Calculated properties

When Pd₆AlSe₂ (palladium aluminum selenide) in I4mm is calculated with DFT (r2SCAN), the Fermi-surface rms of the electron group velocity is 0.36 ×10⁶ m/s, the Allen–Dynes logarithmically averaged phonon energy is 8.9 meV, the coupling-weighted RMS phonon energy is 12 meV, the λ⟨ω²⟩ is 72 meV², the median phonon energy weighted by α²F(ω)/ω is 8.2 meV and the maximum phonon energy is 34 meV.

We ran DFT (r2SCAN) on ScTe₂ (scandium telluride) in Immm and found that its Fermi-surface rms of the electron group velocity is 0.78 ×10⁶ m/s, its Allen–Dynes logarithmically averaged phonon energy is 11 meV, its coupling-weighted RMS phonon energy is 14 meV, its λ⟨ω²⟩ is 94 meV², its median phonon energy weighted by α²F(ω)/ω is 11 meV and its maximum phonon energy is 29 meV.

When LaIrGe in I41md is calculated with PBEsol+SOC, the Fermi-surface rms of the electron group velocity is 0.33 ×10⁶ m/s, the Allen–Dynes logarithmically averaged phonon energy is 8.4 meV, the coupling-weighted RMS phonon energy is 11 meV, the λ⟨ω²⟩ is 60 meV², the median phonon energy weighted by α²F(ω)/ω is 8.0 meV and the maximum phonon energy is 32 meV.

When ThIrSi₃ (thorium iridium silicide) in I4mm is calculated with PBEsol+SOC, the Fermi-surface rms of the electron group velocity is 0.49 ×10⁶ m/s, the Allen–Dynes logarithmically averaged phonon energy is 18 meV, the coupling-weighted RMS phonon energy is 25 meV, the λ⟨ω²⟩ is 280 meV², the median phonon energy weighted by α²F(ω)/ω is 18 meV and the maximum phonon energy is 55 meV.